Formula & Symmetry & Case & Method & Remark & Result \\
\hline
HfNiP & No. 62 & - & r²SCAN & - & Drude plasma frequency 2.74 eV; square root of the mean-square Fermi velocity 3.04 ×10⁵ m/s; interconnect figure of merit ρλ 20.7 ×10⁻¹⁶ Ω m²; minimum plasma energy ħω_p 2.30 eV; maximum plasma frequency 3.19 eV; product of resistivity and electron mean free path along the most favourable axis 15.0 ×10⁻¹⁶ Ω m² \\
2H-MoSe2 & - & antisite Se on the Mo sublattice & DD-RSH-CAM & further charges may be stable; The perfect crystal gains by a distortion that a defect or a carrier set off in another calculation, so it is probably unstable at 0 K, and these numbers are for the undistorted form & (-1/0) CTL above the VBM 0.73 eV; (-1/0) CTL below the CBM 0.72 eV \\
Tm4RhIn & No. 216 & - & r²SCAN & - & D(EF) 0.39 per eV per atom \\
ZrCu2Zn & Fm-3m & - & r²SCAN & - & intrinsic resistivity at 300 K 20.6 μΩ cm \\
cubic TiAl3 & - & - & EAM (force field) & - & wavenumber of the lowest-lying optical phonon at the Brillouin zone centre (negative if imaginary) 152.6 1/cm \\
Co3Ni3C & No. 157 & double counting: fixed, bands: pbesol, kelvin: 600 & PBEsol+DMFT at 600 K with a fixed double counting, paramagnetic & - & Eg (DMFT, paramagnetic) 0.0 eV; correlation-induced mass enhancement calculated with DMFT 1.91; DMFT Sommerfeld coefficient per mole of formula units 79.9 mJ/(mol K²); largest long-lived local moment of the paramagnet along a single axis from dynamical mean-field theory 0.64 Bohr magnetons; maximum root-mean-square z component of the instantaneous local moment in DMFT 1.56 Bohr magnetons \\
wurtzite CdS & No. 186 & S vacancy, in the growth that favours it most & r2SCAN+rVV10 with HSE06 band edges & further charges may be stable & formation energy at the VBM for charge state +2 -0.87 eV; formation energy at the VBM for charge state +1 0.71 eV; formation energy at the VBM for charge state 0 1.24 eV \\
Ca7Pd4Sn13 & P4/m & - & r²SCAN & - & bulk resistivity times mean free path along the axis where the product is largest 48.3 ×10⁻¹⁶ Ω m² \\
MgNi6Si6 & No. 191 & - & r²SCAN & - & Δa/a (%) per 1% ΔV/V 0.39; percent change in lattice parameter c per 1% change in volume 0.23 \\
Ga4VO8 & C2/m & - & r2SCAN+U & - & stiffness coefficient c11 217 GPa; stiffness coefficient c12 142 GPa; stiffness coefficient c13 118 GPa; stiffness coefficient c22 383 GPa; stiffness coefficient c23 105 GPa; stiffness coefficient c33 325 GPa \\
K2NaInSb2(130) surface & No. 64 & terminated by K over Sb, K, NaIn, Sb, K and Sb & r2SCAN+rVV10 & - & isotropic part of the surface stress tensor (positive for tension) 0.2 N/m \\
CaErAgTe3 & No. 11 & - & HSE06 & 4f levels left out & computed min. direct gap 1.28 eV; computed energy gap including spin-orbit interaction 1.01 eV; computed lowest direct bandgap including spin-orbit interaction 1.17 eV \\
La4CuP4O & R-3m & - & r2SCAN+rVV10 & - & net magnetization 0.00 μB/atom \\
Mg3CdTeS3 & R3m & +1% uniaxial strain along [11-20] & r2SCAN50 & - & computed direct gap Eg,dir 4.886 eV \\
Y6C2O2N & C2/m & - & Meep, on r2SCAN & - & ER of the wire-grid polarizer (WGP) at 248 nm 20.1 dB; optical transmission through the wire-grid polarizer (WGP) at 248 nm 52 % \\
Na3I2Br & No. 139 & - & r2SCAN+rVV10 & - & mean atomic volume 30.5 Å³/atom \\